Simulation summary

BaPdGe₂ (space group R3̄m) by DFT (r2SCAN) → E_above_hull 22 meV/atom, cohesive energy 4.14 eV atom⁻¹, density of states at the Fermi level 0.34 per eV per atom, unrenormalised electronic heat capacity coefficient 3.24 mJ/(mol K²), ρ_calc 6.75 g/cm3
Re₄Al₁₁ (space group P1̄) by DFT (r2SCAN) → E_above_hull 0.0 meV/atom, cohesive energy 5.02 eV atom⁻¹, density of states at the Fermi level 0.28 per eV per atom, unrenormalised electronic heat capacity coefficient 9.8 mJ/(mol K²), ρ_calc 7.66 g/cm3, formation energy per atom including spin-orbit coupling -0.349 eV atom⁻¹
NiV₂Se₄ (space group C2/m) by DFT (r2SCAN) → E_above_hull 15 meV/atom, density of states at the Fermi level 0.08 per eV per atom, unrenormalised electronic heat capacity coefficient 1.33 mJ/(mol K²), ρ_calc 6.02 g/cm3
RhCu₂Zn₄ (space group I4/mmm) by PBEsol+DMFT → γ 5.957 mJ/(mol K²)
CdBeS₂ (space group Pmc2₁) by DFT (r2SCAN) → constant-volume heat capacity (Cv, 50 K) 20.0 J/(mol K), constant-volume heat capacity (Cv, 100 K) 41.6 J/(mol K), constant-volume heat capacity (Cv, 200 K) 71.2 J/(mol K), constant-volume heat capacity (Cv, 298 K) 84.4 J/(mol K), constant-volume heat capacity (Cv, 600 K) 95.2 J/(mol K), constant-volume heat capacity (Cv, 1000 K) 98.0 J/(mol K)
ScRhF₆ (space group R3̄) by DFT (r2SCAN) → vibrational entropy S_vib at T = 50 K 11.2 J/(mol K), vibrational entropy S_vib at T = 100 K 45.6 J/(mol K), vibrational entropy S_vib at T = 200 K 117.6 J/(mol K), vibrational entropy S_vib at T = 298 K 176.8 J/(mol K), vibrational entropy S_vib at T = 600 K 301.6 J/(mol K), vibrational entropy S_vib at T = 1000 K 400.0 J/(mol K)
YCoNi3Sn6 (space group Cm), -3% biaxial strain in the (001) plane, other dimensions held by PBEsol+DMFT → γ 17.93 mJ/(mol K²)
rock-salt scandium monoselenide (ScSe), at: L by a learned potential, harmonic, on a structure that the potential relaxed and DFT didn't → first phononic band gap edge ratio from a machine-learned interatomic potential (upper/lower, 1 when there is no gap) 1, MLIP zero-point energy E_ZPE 30.7 meV/atom, vibrational entropy at 298 K from a machine-learning potential 67.6 J/(mol K), lowest phonon at L (negative if imaginary) by a learned potential 99 cm⁻¹
BaRhZn3 (space group Imma) by DFT (r2SCAN) → E_above_hull 0.0 meV/atom, cohesive energy 2.78 eV atom⁻¹, density of states at the Fermi level 0.41 per eV per atom, unrenormalised electronic heat capacity coefficient 4.80 mJ/(mol K²), ρ_calc 6.49 g/cm3
Au₅Zn₅Ga₂ (space group P1̄) by DFT (r2SCAN) → E_above_hull 71 meV/atom, cohesive energy 2.66 eV atom⁻¹, density of states at the Fermi level 0.28 per eV per atom, unrenormalised electronic heat capacity coefficient 7.8 mJ/(mol K²), ρ_calc 11.86 g/cm3, formation energy per atom including spin-orbit coupling -0.162 eV atom⁻¹
Pd2Ag3 (space group P21/m) by DFT (r2SCAN) → E_above_hull 72 meV/atom, cohesive energy 3.37 eV atom⁻¹, density of states at the Fermi level 0.40 per eV per atom, unrenormalised electronic heat capacity coefficient 4.65 mJ/(mol K²), ρ_calc 10.76 g/cm3
Sc₈Ti₁₀N₂₁ (space group C2/m), double counting: fixed, bands: r2scan, kelvin: 600 by r2SCAN+DMFT at 600 K with a fixed double counting → share of the density of states projected onto magnetic ions at the poorer gap edge in dynamical mean-field theory (0 if there is no gap or a wide band sets it) 0.00 %, electronic heat capacity coefficient by DMFT 12 mJ/(mol K²)